First-principles data

[DFT-r2SCAN] Lu4Mo5Re3 (R-3m): volume of the conventional unit cell (hexagonal axes, 36 atoms) = 667.8 Å³
[HSE12] HfWCu (P4/nmm): volume of the conventional unit cell (Z = 2) = 98.10 Å³
[rVV10] W3S4Te2 (Cm): volume of the conventional unit cell = 382.5 Å³, number of formula units Z = 2
[DFT-r2SCAN] YPtCuSi2 (I-4m2): volume of the conventional unit cell (Z = 2) = 163.4 Å³, volume per atom = 16.34 Å³
[HSEsol+SOC] CrB-type NbB: volume of the conventional unit cell = 88.91 Å³, number of formula units Z = 4
[MACE-MPA-0 (machine-learned potential)] Hg2Ta2O7 (Fd-3m): volume of the conventional unit cell (Z = 8) = 1195 Å³, volume per atom = 13.58 Å³
[SevenNet-l3i5 (machine-learned potential)] ScBi2FeO6 (R3): volume of the conventional unit cell (hexagonal axes, 30 atoms) = 403.4 Å³
[DFT-r2SCAN] CaZn2P2 (P-3m1): volume of the conventional unit cell = 94.95 Å³, number of atoms in the cell = 5, volume per atom = 18.99 Å³
[r²SCAN+rVV10] SrSiH6 (R-3m): volume of the conventional unit cell (hexagonal axes) = 230.6 Å³, number of formula units Z = 3, volume per atom = 9.610 Å³
[DFT-HSE06] Sn2Nb2O7 (C2/m): volume of the conventional unit cell (22 atoms) = 319.2 Å³
[r²SCAN+rVV10] Sr3MgO (Pm-3m): volume of the conventional unit cell = 147.3 Å³, number of formula units Z = 1
[r²SCAN+rVV10] Tl7ReP8O16F16 (C2/m): volume of the conventional unit cell (96 atoms) = 1553 Å³
[DFT-PBEsol] MoRhPt2Al4 (P4mm): volume of the conventional unit cell (8 atoms) = 113.1 Å³, volume per atom = 14.13 Å³
[DFT-r2SCAN] NiCuAl4 (P-3m1): volume of the conventional unit cell = 83.08 Å³, number of formula units Z = 1
[DFT-PBEsol] K2TaNbO6 (P4/mmm): volume of the conventional unit cell = 126.9 Å³, number of formula units Z = 1, volume per atom = 12.69 Å³
[AM05] Be2CdS2Se (Cmc2_1): volume of the conventional unit cell (24 atoms) = 432.1 Å³
[DFT-r2SCAN] BaInSb (Pnma): volume of the conventional unit cell = 445.4 Å³, number of formula units Z = 4
[MACE-MPA-0 (machine-learned potential)] Li5Ag (P-62m): volume of the conventional unit cell (6 atoms) = 108.0 Å³, volume per atom = 18.00 Å³
[r²SCAN+rVV10] Ge2SiH (P-1): volume of the conventional unit cell (Z = 6) = 432.2 Å³
[DFT-r2SCAN] SrY4Si4 (Pmmn): volume of the conventional unit cell (Z = 2) = 451.1 Å³
[DFT-r2SCAN] CoSi2 (I4/mcm): volume of the conventional unit cell = 141.9 Å³, number of atoms in the cell = 12, volume per atom = 11.82 Å³
[PET-OMat-S+D3(BJ) (machine-learned potential)] In2GaTeSe2 (Cm): volume of the conventional unit cell (Z = 4) = 710.6 Å³
[DFT-r2SCAN] In5P2As2Sb (I-4m2): volume of the conventional unit cell (20 atoms) = 572.0 Å³
[DFT-r2SCAN] Dy3O4F (R-3m): volume of the conventional unit cell (hexagonal axes, 48 atoms) = 636.5 Å³
[DFT-r2SCAN] Cu2ZnPbS4 (I-42m): volume of the conventional unit cell = 330.4 Å³, number of atoms in the cell = 16
[DFT-HSE06] La3N2Se (C2/m): volume of the conventional unit cell (12 atoms) = 255.1 Å³, volume per atom = 21.26 Å³
[DFT-r2SCAN] ordered Sn0.125Ge0.75Si0.125 (P3m1): volume of the conventional unit cell (8 atoms) = 191.1 Å³
[DFT-r2SCAN] NaLa2BiO6 (P2_1/c): volume of the conventional unit cell = 293.4 Å³, number of atoms in the cell = 20
[r²SCAN+rVV10] BiCuP2Se6 (P-31c): volume of the conventional unit cell = 492.8 Å³, number of atoms in the cell = 20, volume per atom = 24.64 Å³
[DFT-PBE] AgO (P4_2/mmc): volume of the conventional unit cell (Z = 2) = 60.47 Å³
[r²SCAN+rVV10] Ra2AsCl (R-3m): volume of the conventional unit cell (hexagonal axes, 12 atoms) = 470.9 Å³
[r²SCAN+rVV10] RbAg3Te2 (C2/m): volume of the conventional unit cell (24 atoms) = 673.4 Å³